Formula, Space group, Case, Functional, Remark, me* [m_0]
cristobalite-type boron arsenate, -, at a pressure of 3 GPa, MS2, -, 0.64
In2BP3, "I-4m2, tetragonal", -, PBEsol, doubtful: the gap is so narrow that the bands may be inverted, 0.28
BaZrO3 (barium zirconate), "I4/mcm, tetragonal", -, LDA, -, 0.48
Ba3HfSn2O9, "P4/mmm, tetragonal", -, PBE, -, 0.23
AlBN2, "P-4m2, tetragonal", (110)-plane biaxial strain: -2%, PBEsol, -, 0.43
tetragonal lead titanate, -, -, PBEsol, doubtful, 0.83
MgZnO2, P-4m2, -, PBE+rVV10L, -, 0.26
BaPb3Se4, "Pm-3m, cubic", -, r2SCAN+rVV10, -, 0.18
rock-salt SrTe, Fm-3m, +1.2% biaxial strain in the (110) plane, WC, doubtful, 0.34
MgZn(OH)4, "P2/m, monoclinic", -, r2SCAN+rVV10, -, 0.41
BaMgF2Br2, "Cm, monoclinic", lattice parameters set to BaMgF2Cl2 values, PBE, -, 0.87
Cr2S3, R-3c, -, r2SCAN+rVV10, -, 1.81
Al2PAs, "P-4m2, tetragonal", "+2% biaxial strain in (001), no Poisson relaxation", r²SCAN, -, 0.30
KLaS2 (potassium lanthanum sulfide), "R-3m, rhombohedral", -, LDA, -, 0.60
Cs2IBr, P4/mmm, 1 + 1 superlattice, AM05, -, 0.31
CuAuCl4, C2/c, -, r²SCAN, -, 1.01